Simulation summary

Within SevenNet-l3i5 (machine-learned potential), orthorhombic MoNTi (F222) is found to have a unit cell volume (24 atoms) of 292.1 Å³. rock-salt CHf was studied in PBE, where its unit cell volume equals 100.7 Å³ and its number of atoms in the cell equals 8. tetragonal C4HfPZr4 (I4/mmm) was studied in r²SCAN, where its cell volume equals 281.6 Å³, its number of atoms in the cell equals 20 and its volume per atom equals 14.08 Å³. Within rev-vdW-DF2, GeBi2Sb2Te7 (P-3m1) is found to have a volume of the unit cell of 390.0 Å³, a number of atoms in the cell of 12 and a volume per atom of 32.50 Å³.